DFT results

Compound, Symmetry, Functional, Remark, Result
LiOH·H2O, Cm, r²SCAN+D4, -, total spin moment per formula unit 0.00 μB
RbFe2OCl5, P-1, r²SCAN+U, -, total spin moment 0.00 μB/formula unit
La3NiSnO8, Cmcm, DFT-r2SCAN, another spin order may be lower, net moment 1.00 μB/formula unit
CaGe(BO3)2, R-3, DFT-r2SCAN, -, net magnetic moment 0.00 μB/formula unit
InAlF6, P312, DFT-r2SCAN, -, magnetic moment 0.00 μB/formula unit
Li4CuCo5O12, C2/m, r²SCAN+U, -, M_tot 0.00 μB per formula unit
Co7Ni5, Pmm2, HSE12s, -, magnetic moment 18.91 μB per formula unit
CrMnTe2, P-3m1, DFT (LDA), -, total magnetic moment 6.72 μB/formula unit
NaErSe2, Fd-3m, DFT-PBE, 4f moments left out, net magnetic moment 0.00 μB/formula unit
LaRuGe, P4/nmm, DFT-r2SCAN, -, magnetic moment per formula unit 0.00 μB
VSe2 (vanadium diselenide), R3m, HSE06+D3, other calculations of this phase find no net moment, magnetic moment 1.00 μB/formula unit
Sc2Hf6Ga3C4Br, P-6m2, DFT-r2SCAN, -, total spin moment 0.00 μB per formula unit